Simulation summary

r²SCAN+rVV10 predicts that the epitaxial Y2O3/Si(111) interface (remark: not checked against measurements) has an out-of-plane high-frequency dielectric constant of the film of 3.79.